First-principles data

Formula, Symmetry, System, Theory, Isotropic part of the mean tensile surface stress [N/m]
barium yttrium iron oxide BaYFe2O5, P4/mmm, "(103)-oriented surface, outermost layer 0.5 O (out of YO), subsurface O, Ba and Fe and, on the other side, outermost layer O, subsurface Fe, O, YO0.5 (out of YO) and O", r2SCAN+U, 1.3